Simulation summary

When LaMg₄Zn₈ (space group I4/mmm) is calculated with r²SCAN (remark: metallic, and in good metals electrons carry most of the heat), the bulk/shear modulus ratio is 1.40, the speed of longitudinal sound waves is 4.93 km s⁻¹, the transverse wave speed cT is 2.98 km s⁻¹, the Debye-averaged speed of sound is 3.30 km s⁻¹, the θ_Debye is 378 K and the minimum lattice thermal conductivity κ_min is 0.90 W/m·K.

We ran r²SCAN on BiGaIr₂S₆ (space group P2₁/m) and found that its bulk/shear modulus ratio is 1.78, its speed of longitudinal sound waves is 3.94 km s⁻¹, its transverse wave speed cT is 2.23 km s⁻¹, its Debye-averaged speed of sound is 2.48 km s⁻¹, its θ_Debye is 272 K and its minimum lattice thermal conductivity κ_min is 0.63 W/m·K.